Formula	Symmetry	Theory	Phonon energy ħω below which 50% of the resistivity ρ(77 K) arises [meV]
LaRhSn	P-62m	PBEsol + SOC	11
cubic TlPr	Pm3̄m	r2SCAN	5.6
tetragonal ZnY₄S₃	I4/mmm	r2SCAN	16
hexagonal CdCuDy	P6̄2m	r2SCAN	9.8